First-principles data

According to r²SCAN+rVV10, RbAgPtCl6 in P312 has a mean atoms-in-molecules (AIM) basin volume for Rb of 28.6 Å3, a mean atoms-in-molecules (AIM) basin volume for Ag of 20.1 Å3, a mean atoms-in-molecules (AIM) basin volume for Pt of 14.2 Å3 and a mean atoms-in-molecules (AIM) basin volume for Cl of 30.9 Å3. At the HSE06+SOC level, rhombohedral scandium indium selenide ScInSe$_2$ in No. 160 shows a Seebeck coefficient S$_a$ of the undoped material at 300 K of -109 μV/K, a Seebeck coefficient S$_a$ of the undoped material at 600 K of -80 μV/K, a Seebeck coefficient S$_a$ of the undoped material at 900 K of -60 μV/K, a thermopower S (undoped, c direction, 300 K) of 273 μV/K, a thermopower S (undoped, c direction, 600 K) of 180 μV/K and a thermopower S (undoped, c direction, 900 K) of 159 μV/K. According to PBEsol, La4CuIn3 in Pmm2 (-0.5% uniaxial strain along [010]) has a mean atomic volume of 29.5 Å^3/atom. According to r2SCAN, cubic copper silicide Cu$_7$Si(110) in No. 225 (top layer half a layer of Cu, then Cu$_3$Si) has a half the trace of the surface stress tensor (tensile positive) of 1.9 N/m. At the r2SCAN level, La5AgSn2 in I4/mmm shows an ε$_2$^inter(0.5 eV) of 102, an ε$_2$^inter(0.75 eV) of 46, an ε$_2$^inter(1 eV) of 34, an ε$_2$^inter(1.25 eV) of 29, an ε$_2$^inter(1.5 eV) of 25 and an ε$_2$^inter(2 eV) of 18. According to r²SCAN+rVV10, triclinic C$_{16}$H$_{24}$MgN$_2$O$_8$ in No. 2 has a mean Bader effective charge Q$_B$ of N of -1.32 e, a mean Bader effective charge Q$_B$ of H of 0.15 e, a mean Bader effective charge Q$_B$ of Mg of 1.77 e, a mean Bader effective charge Q$_B$ of C of 0.47 e and a mean Bader effective charge Q$_B$ of O of -1.27 e. At the r2SCAN level, tetragonal lithium yttrium silicide LiY$_2$Si$_2$ in No. 127 shows a largest atomic magnetic moment of 0.09 μ_B, a saturation magnetization of 0.08 T and a magnitude of the spin polarisation P at the Fermi energy of 36 %. According to PET-MAD-S 1.6 (machine-learned potential), Sr3Zn2Sn4 in C2/m has a mean atomic volume of 28.5 Å^3/atom. At the r2SCAN level, orthorhombic YAsS(001) in No. 62 (top layer YAsS, then YAsS) shows a γ$_{surf}$ of 1.01 J/m^2. According to r2SCAN, monoclinic Ba-Cu-Zn compound Ba$_3$CuZn$_3$ in No. 12 has a mean atoms-in-molecules (AIM) basin volume for Ba of 32.9 Å3, a mean atoms-in-molecules (AIM) basin volume for Cu of 22.9 Å3 and a mean atoms-in-molecules (AIM) basin volume for Zn of 31.3 Å3. According to r2SCAN, monoclinic Y$_2$Ge$_2$O$_7$ in No. 12 has a formation energy from the elements of -2.83 eV atom⁻¹. According to r2SCAN, trigonal lanthanum titanium aluminum oxide La$_3$TiAl$_2$O$_9$ in No. 164 has a formation energy from the elements of -3.60 eV atom⁻¹. According to r²SCAN with HSE06 band edges, interstitial Zr in orthorhombic zirconium oxide ZrO$_2$ in No. 29 (at the allowed chemical potentials that minimize its formation energy) (remark: further charges may be stable) has an E$_f$(q = +4, E$_F$ = E$_{VBM}$) of -9.30 eV, an E$_f$(q = +3, E$_F$ = E$_{VBM}$) of -6.01 eV, an E$_f$(q = +2, E$_F$ = E$_{VBM}$) of -2.47 eV, an E$_f$(q = +1, E$_F$ = E$_{VBM}$) of 1.04 eV and an E$_f$(q = 0, E$_F$ = E$_{VBM}$) of 4.93 eV. At the r2SCAN level, cubic Zn-Ga compound Zn$_3$Ga in No. 221 shows a mean atoms-in-molecules (AIM) basin volume for Zn of 14.6 Å3 and a mean atoms-in-molecules (AIM) basin volume for Ga of 16.6 Å3. At the r2SCAN level, CePd2In4 in Pnma, orthorhombic shows a number of electrons in occupied 5s states per In atom of 1.1, an occupied In 5s band center relative to the Fermi level of -5.65 eV, a number of electrons in occupied 5p states per In atom of 1.9 and an occupied In 5p band center relative to the Fermi level of -2.90 eV. At the r²SCAN+SOC level, orthorhombic calcium arsenide Ca$_5$As$_4$ in No. 64 (remark: The undoped crystal's own electrons and holes change the coefficient by 10 μV/K or more up to 10¹⁹ per cm³ at 600 K and up to 10²⁰ at 900 K, and the second set's often at heavier doping and lower temperature too. Those values, of which some even have their sign reversed, hang on the gap, and on giving electrons and holes the same relaxation time. r2SCAN usually makes a gap too narrow. HSE06 gives these bands a gap of 0.80 eV) shows an intrinsic thermopower at 300 K with a scattering rate proportional to the density of states of 727 μV/K, an intrinsic thermopower at 600 K with a scattering rate proportional to the density of states of 339 μV/K and an intrinsic thermopower at 900 K with a scattering rate proportional to the density of states of 190 μV/K. At the r2SCAN level, VZnSn4 in P4/mcc shows a mean atoms-in-molecules (AIM) basin volume for V of 12.8 Å3, a mean atoms-in-molecules (AIM) basin volume for Zn of 17.2 Å3 and a mean atoms-in-molecules (AIM) basin volume for Sn of 25.2 Å3. According to HSE06, cubic Li$_4$HF$_3$ in No. 221 ([111] axis strained by +1.5%, remaining dimensions unchanged) has a computed min. direct gap of 8.531 eV, an elastic strain energy of 0.549 meV per atom and a uniaxial stress (tension positive) of 2.137 GPa. At the r²SCAN+rVV10 shifted to the HSE06 gap level, Zr3Sn2S8 in C2/m shows a computed optical absorption onset relative to E$_g$ of 0.37 eV, a photon energy hν at the 10 per micron onset of direct absorption of 1.79 eV, an absorption coefficient at 589 nm from direct transitions of 28 per μm and a maximum theoretical PV efficiency for a 0.5-micrometer-thick absorber (direct absorption only) of 22.0 %. According to r2SCAN, monoclinic SrAl$_2$O$_4$ has a formation energy from the elements of -3.32 eV atom⁻¹. Measurements on SrAl2O4 (P21) find a formation enthalpy of -554.98 kcal/mol, or -3.438 eV/atom (298 K). According to r2SCAN, CuIrF6 in C2/c has a computed minimum vertical gap between the valence and conduction bands of 0.27 eV. At the r2SCAN level, La2Pt6CuB in R-3m shows a size of the Cu NMR quadrupolar coupling C$_Q$ of 34.5 MHz, a highest-frequency Cu NQR line of 17.2 MHz, an electric field gradient V$_{zz}$ at B of -0.30 ×10²¹ V/m², a B-site field-gradient asymmetry parameter of 0.00, a size of the B NMR quadrupolar coupling C$_Q$ of 0.291 MHz and a highest-frequency B NQR line of 0.146 MHz. According to HSE06, PdPt3In2Te6 in P-3m1 has a computed band-gap energy of 0.00 eV. According to r2SCAN, spinel CuRh$_2$S$_4$ has a bulk modulus K of 120 GPa. According to r²SCAN+rVV10, monoclinic C$_4$H$_8$CdCl$_2$N$_8$ in No. 14 has a bulk modulus divided by modulus of rigidity of 2.13, a longitudinal speed of sound of 3.87 km/s, a transverse wave speed c$_T$ of 2.08 km/s, an average acoustic velocity of 2.33 km/s, a θ$_D$ of 309 K and a glass limit of κ$_{lat}$ of 0.89 W m-1 K-1. According to r²SCAN+SOC, orthorhombic SrYAgSe$_2$S in No. 63 has a Seebeck coefficient S$_a$ of the undoped material at 900 K of -375 μV/K and a S$_b$ (undoped, 900 K) of -51 μV/K. At the r2SCAN level, monoclinic La-Ga compound LaGa$_3$ in No. 12 shows a bulk modulus K of 73 GPa. According to r²SCAN+rVV10, monoclinic potassium gold selenide K$_3$AuSe$_{13}$ in No. 13 has a mean Bader effective charge Q$_B$ of K of 0.82 e, a mean Bader effective charge Q$_B$ of Au of 0.15 e and a mean Bader effective charge Q$_B$ of Se of -0.20 e. At the r2SCAN level, orthorhombic Zr-Rh-Zn compound Zr$_6$RhZn$_5$ in No. 71 shows a Zr 4d PDOS at E$_F$ (states/eV/Zr atom) of 0.82, a Rh 4d PDOS at E$_F$ (states/eV/Rh atom) of 1.23 and a Zn 3d PDOS at E$_F$ (states/eV/Zn atom) of 0.010. At the r2SCAN level, rhombohedral Mg$_2$SbS in No. 166 shows a size of the Sb NMR quadrupolar coupling C$_Q$ of 293 MHz, a highest-frequency Sb NQR line of 88.0 MHz, an electric field gradient V$_{zz}$ at S of -0.48 ×10²¹ V/m², a S-site field-gradient asymmetry parameter of 0.00, a size of the S NMR quadrupolar coupling C$_Q$ of 0.802 MHz and a highest-frequency S NQR line of 0.401 MHz. According to OFR2, GaAs in Cmcm (on the lattice of InAs) has a density of states N(E) averaged over approximately E$_F$ ± 0.4 eV of 0.439 states/eV per atom. According to r2SCAN, orthorhombic Y-Ag-Al compound YAgAl in No. 62 has a mean atoms-in-molecules (AIM) basin volume for Y of 16.7 Å3, a mean atoms-in-molecules (AIM) basin volume for Ag of 29.7 Å3 and a mean atoms-in-molecules (AIM) basin volume for Al of 17.9 Å3.